## β-Al<sub>0.25</sub>Ga<sub>1.75</sub>O<sub>3</sub>/β-Ga<sub>2</sub>O<sub>3</sub>, coherently strained to (001)-oriented β-Al<sub>0.25</sub>Ga<sub>1.75</sub>O<sub>3</sub>
a dielectric-dependent hybrid + spin-orbit coupling results
remark: this method failed a lab check: barrier for holes
hole barrier from the first layer into the second: -0.013 eV

## β-Al<sub>0.25</sub>Ga<sub>1.75</sub>O<sub>3</sub>/β-Al<sub>1.5</sub>In<sub>0.5</sub>O<sub>3</sub>, coherently strained to (010)-oriented β-Al<sub>0.25</sub>Ga<sub>1.75</sub>O<sub>3</sub>
a dielectric-dependent hybrid + spin-orbit coupling results
remark: this method failed a lab check: barrier for holes
hole barrier from the first layer into the second: 0.255 eV

## MgS<sub>0.5</sub>Se<sub>0.4375</sub>Te<sub>0.0625</sub>/In<sub>0.4375</sub>Ga<sub>0.5625</sub>As<sub>0.8125</sub>P<sub>0.125</sub>Sb<sub>0.0625</sub>, coherently strained to (110)-oriented InP
HSE06 + spin-orbit coupling results
hole barrier from the first layer into the second: -1.743 eV
calculated first layer's gap: 3.305 eV
calculated second layer's gap: 0.589 eV

## ZnO/Mg<sub>0.375</sub>Cd<sub>0.1875</sub>Zn<sub>0.4375</sub>O, coherently strained to (10−10)-oriented ZnO
HSE06 + spin-orbit coupling results
remark: this method failed a lab check: barrier for holes
hole barrier from the first layer into the second: 0.193 eV

## Y0.5Bi0.5Al0.25Sc0.75O3/BiGaO3 on Sr0.5Pb0.5GeO3(001)
a dielectric-dependent hybrid + spin-orbit coupling results
hole barrier from the first layer into the second: 0.190 eV
calculated first layer's gap: 4.021 eV
calculated second layer's gap: 3.487 eV

## GaAs<sub>0.625</sub>P<sub>0.375</sub>/In<sub>0.25</sub>Al<sub>0.375</sub>Ga<sub>0.375</sub>As<sub>0.375</sub>P<sub>0.625</sub>, coherently strained to (001)-oriented GaAs
HSE06 + spin-orbit coupling results
hole barrier from the first layer into the second: 0.370 eV
calculated first layer's gap: 1.605 eV
calculated second layer's gap: 2.003 eV

## Al<sub>0.4375</sub>Ga<sub>0.5625</sub>As/Hg<sub>0.1875</sub>Zn<sub>0.5</sub>Mg<sub>0.3125</sub>S, coherently strained to (110)-oriented GaAs
HSE06 + spin-orbit coupling results
hole barrier from the first layer into the second: 1.309 eV
calculated first layer's gap: 1.921 eV
calculated second layer's gap: 2.602 eV

## β-In<sub>0.25</sub>Ga<sub>1.75</sub>O<sub>3</sub>/β-Al<sub>0.5</sub>In<sub>0.25</sub>Ga<sub>1.25</sub>O<sub>3</sub>, coherently strained to (010)-oriented β-In<sub>0.25</sub>Ga<sub>1.75</sub>O<sub>3</sub>
a dielectric-dependent hybrid + spin-orbit coupling results
remark: this method failed a lab check: barrier for holes
hole barrier from the first layer into the second: -0.107 eV

## junction between KTaO3 and BiAl0.5Sc0.5O3 grown on GdScO3(001)
a dielectric-dependent hybrid + spin-orbit coupling results
hole barrier from the first layer into the second: -0.419 eV
calculated first layer's gap: 3.80 eV
calculated second layer's gap: 3.50 eV

## Sr<sub>0.5</sub>Ca<sub>0.5</sub>HfO<sub>3</sub>/PbTiO<sub>3</sub>, coherently strained to (001)-oriented PrScO<sub>3</sub>
a dielectric-dependent hybrid + spin-orbit coupling results
hole barrier from the first layer into the second: -1.568 eV
calculated first layer's gap: 6.491 eV
calculated second layer's gap: 2.304 eV

## β-AlIn0.25Ga0.75O3/β-Al0.25Ga1.75O3 on β-Al0.25Ga1.75O3(010)
a dielectric-dependent hybrid + spin-orbit coupling results
remark: this method failed a lab check: barrier for holes
hole barrier from the first layer into the second: -0.128 eV

## Al0.875Ga0.125N/Al0.4375Ga0.5625N on GaN(0001)
HSE06 + spin-orbit coupling results
remark: this method failed a lab check: barrier for holes
hole barrier from the first layer into the second: -0.192 eV

## β-Al<sub>0.25</sub>In<sub>0.25</sub>Ga<sub>1.5</sub>O<sub>3</sub>/β-Al<sub>0.75</sub>In<sub>0.5</sub>Ga<sub>0.75</sub>O<sub>3</sub>, coherently strained to (010)-oriented β-Ga<sub>2</sub>O<sub>3</sub>
a dielectric-dependent hybrid + spin-orbit coupling results
remark: this method failed a lab check: barrier for holes
hole barrier from the first layer into the second: -0.021 eV

## Ge/In<sub>0.3125</sub>Al<sub>0.25</sub>Ga<sub>0.4375</sub>As, coherently strained to (110)-oriented Ge
HSE06 + spin-orbit coupling results
hole barrier from the first layer into the second: 0.556 eV
calculated first layer's gap: 0.716 eV
calculated second layer's gap: 1.29 eV

## PbSnO<sub>3</sub>/PbSn<sub>0.5</sub>Ti<sub>0.5</sub>O<sub>3</sub>, coherently strained to (001)-oriented PbSn<sub>0.5</sub>Ti<sub>0.5</sub>O<sub>3</sub>
a dielectric-dependent hybrid + spin-orbit coupling results
hole barrier from the first layer into the second: -0.347 eV
calculated first layer's gap: 3.168 eV
calculated second layer's gap: 3.298 eV

## β-AlGaO3/β-Al0.5Ga1.5O3 on β-Ga2O3(−201)
a dielectric-dependent hybrid + spin-orbit coupling results
remark: this method failed a lab check: barrier for holes
hole barrier from the first layer into the second: -0.153 eV

## Al<sub>0.375</sub>Ga<sub>0.625</sub>N/In<sub>0.125</sub>Ga<sub>0.875</sub>N, coherently strained to (0001)-oriented GaN
HSE06 + spin-orbit coupling results
remark: this method failed a lab check: barrier for holes
hole barrier from the first layer into the second: -0.364 eV

## La0.5Bi0.5AlO3/SrGeO3 on SrGeO3(001)
a dielectric-dependent hybrid + spin-orbit coupling results
hole barrier from the first layer into the second: 0.462 eV
calculated first layer's gap: 4.193 eV
calculated second layer's gap: 2.571 eV

## Ca<sub>0.5</sub>Pb<sub>0.5</sub>ZrO<sub>3</sub>/Ba<sub>0.5</sub>Pb<sub>0.5</sub>ZrO<sub>3</sub>, coherently strained to (001)-oriented PbHfO<sub>3</sub>
a dielectric-dependent hybrid + spin-orbit coupling results
hole barrier from the first layer into the second: 0.429 eV
calculated first layer's gap: 4.36 eV
calculated second layer's gap: 4.24 eV

## AlP<sub>0.6875</sub>Sb<sub>0.3125</sub>/Ge, coherently strained to (110)-oriented Ge
HSE06 + spin-orbit coupling results
hole barrier from the first layer into the second: -0.870 eV
calculated first layer's gap: 1.405 eV
calculated second layer's gap: 0.716 eV

## β-AlIn<sub>0.25</sub>Ga<sub>0.75</sub>O<sub>3</sub>/β-Al<sub>1.25</sub>Ga<sub>0.75</sub>O<sub>3</sub>, coherently strained to (−201)-oriented β-Al<sub>1.25</sub>Ga<sub>0.75</sub>O<sub>3</sub>
a dielectric-dependent hybrid + spin-orbit coupling results
remark: this method failed a lab check: barrier for holes
hole barrier from the first layer into the second: 0.330 eV

## ZnSe0.8125Te0.1875/Si0.0625Ge0.9375 on GaAs(110)
HSE06 + spin-orbit coupling results
hole barrier from the first layer into the second: -1.117 eV
calculated first layer's gap: 2.020 eV
calculated second layer's gap: 0.736 eV

## In0.125Al0.75Ga0.125N/GaN on GaN(0001)
HSE06 + spin-orbit coupling results
remark: this method failed a lab check: barrier for holes
hole barrier from the first layer into the second: -0.368 eV

## InAs<sub>0.0625</sub>P<sub>0.9375</sub>/MgSe, coherently strained to (110)-oriented InP
HSE06 + spin-orbit coupling results
hole barrier from the first layer into the second: 1.435 eV
calculated first layer's gap: 1.313 eV
calculated second layer's gap: 3.533 eV

## CaZrO<sub>3</sub>/KTa<sub>0.75</sub>Nb<sub>0.25</sub>O<sub>3</sub>, coherently strained to (001)-oriented SrTiO<sub>3</sub>
a dielectric-dependent hybrid + spin-orbit coupling results
hole barrier from the first layer into the second: -0.139 eV
calculated first layer's gap: 6.229 eV
calculated second layer's gap: 3.551 eV

## PbTiO<sub>3</sub>/CaHfO<sub>3</sub>, coherently strained to (001)-oriented Ba<sub>0.5</sub>Pb<sub>0.5</sub>TiO<sub>3</sub>
a dielectric-dependent hybrid + spin-orbit coupling results
hole barrier from the first layer into the second: 1.45 eV
calculated first layer's gap: 2.42 eV
calculated second layer's gap: 6.72 eV

## YScO<sub>3</sub>/PbZr<sub>0.5</sub>Ti<sub>0.5</sub>O<sub>3</sub>, coherently strained to (001)-oriented YScO<sub>3</sub>
a dielectric-dependent hybrid + spin-orbit coupling results
hole barrier from the first layer into the second: -0.900 eV
calculated first layer's gap: 6.718 eV
calculated second layer's gap: 3.071 eV

## Al0.3125Ga0.6875N/In0.0625Al0.9375N on AlN(0001)
HSE06 + spin-orbit coupling results
remark: this method failed a lab check: barrier for holes
hole barrier from the first layer into the second: 0.424 eV

## Ge/In<sub>0.125</sub>Ga<sub>0.875</sub>As<sub>0.5625</sub>P<sub>0.4375</sub>, coherently strained to (110)-oriented GaAs
HSE06 + spin-orbit coupling results
hole barrier from the first layer into the second: 0.723 eV
calculated first layer's gap: 0.711 eV
calculated second layer's gap: 1.527 eV

## Sr<sub>0.5</sub>Pb<sub>0.5</sub>HfO<sub>3</sub>/La<sub>0.5</sub>Y<sub>0.5</sub>ScO<sub>3</sub>, coherently strained to (001)-oriented KNbO<sub>3</sub>
a dielectric-dependent hybrid + spin-orbit coupling results
hole barrier from the first layer into the second: 0.588 eV
calculated first layer's gap: 3.891 eV
calculated second layer's gap: 6.314 eV

## β-Al<sub>0.25</sub>Ga<sub>1.75</sub>O<sub>3</sub>/β-AlGaO<sub>3</sub>, coherently strained to (010)-oriented β-AlGaO<sub>3</sub>
a dielectric-dependent hybrid + spin-orbit coupling results
remark: this method failed a lab check: barrier for holes
hole barrier from the first layer into the second: 0.045 eV

## InP/AlP<sub>0.4375</sub>Sb<sub>0.5625</sub>, coherently strained to (001)-oriented InP
HSE06 + spin-orbit coupling results
hole barrier from the first layer into the second: -0.401 eV
calculated first layer's gap: 1.38 eV
calculated second layer's gap: 1.37 eV